First-principles data

AlB2-type CrB2 (P6/mmm) was studied in r2SCAN+D4 (remark: in its own antiferromagnetic order), where its magnetic moment equals 0.00 μB per formula unit.

Within r2SCAN+U, TiHf₂O₆ (P2₁/c) is found to have a magnetic moment of 0.00 μB per formula unit.

Within r2SCAN, quadruple perovskite Mn₄Cu₃EuO₁₂ (remark: the magnetic order is undecided) is found to have a magnetic moment of 3.44 μB per formula unit.

WMn₂F₇ (C2) was studied in r2SCAN+U, where its magnetic moment equals 0.00 μB per formula unit.

Within PBE, Li₂SeO₄·H₂O (P2₁) is found to have a magnetic moment of 0.00 μB per formula unit.

Within WC, PtNi (R3̄m) is found to have a magnetic moment of 0.93 μB per formula unit.

Li₉Fe₆VP₈O₃₂ (Pm) was studied in HSE06 (remark: the magnetic order is undecided), where its magnetic moment equals 2.00 μB per formula unit.

Fe₃Sc₂Si (P6₃/mmc) was studied in r2SCAN, where its magnetic moment equals 0.00 μB per formula unit.